{"formula": "SnTiPt2", "sg": "Cmcm", "xc": "r²SCAN", "D(EF) with spin-orbit interaction [per eV per atom]": 0.46}
{"formula": "PtNi", "sg": "Pmma", "xc": "r²SCAN", "D(EF) with spin-orbit interaction [per eV per atom]": 0.88, "cohesive energy with SOC [eV atom⁻¹]": 4.94}
{"formula": "tetragonal WSi2", "sg": "I4/mmm", "xc": "r²SCAN", "D(EF) with spin-orbit interaction [per eV per atom]": 0.06, "cohesive energy with SOC [eV atom⁻¹]": 5.92}
{"formula": "ScPt2O6", "sg": "P-31m", "xc": "r²SCAN", "D(EF) with spin-orbit interaction [per eV per atom]": 0.63, "cohesive energy with SOC [eV atom⁻¹]": 4.94}
{"formula": "ZnAuPdSc", "sg": "F-43m", "xc": "r²SCAN", "D(EF) with spin-orbit interaction [per eV per atom]": 0.44}
{"formula": "AuRh4Ti3", "sg": "P4/mmm", "xc": "r²SCAN", "D(EF) with spin-orbit interaction [per eV per atom]": 0.50}
{"formula": "La2IrAuC", "sg": "P4/mmm", "xc": "r²SCAN", "D(EF) with spin-orbit interaction [per eV per atom]": 0.42}
{"formula": "PtZr2Si2", "sg": "Immm", "xc": "r²SCAN", "D(EF) with spin-orbit interaction [per eV per atom]": 0.48, "cohesive energy with SOC [eV atom⁻¹]": 6.22}
{"formula": "MnTe2", "sg": "R-3m", "xc": "r2SCAN+rVV10", "D(EF) with spin-orbit interaction [per eV per atom]": 0.44}
{"formula": "Bi2Ba6PTe", "sg": "P2_1/c", "xc": "r2SCAN+rVV10", "D(EF) with spin-orbit interaction [per eV per atom]": 0.30}
{"formula": "MnTaGe", "sg": "P-62m", "xc": "r²SCAN", "D(EF) with spin-orbit interaction [per eV per atom]": 0.42}
{"formula": "SnInCd2Pd2Li2", "sg": "P-4m2", "xc": "r²SCAN", "D(EF) with spin-orbit interaction [per eV per atom]": 0.26}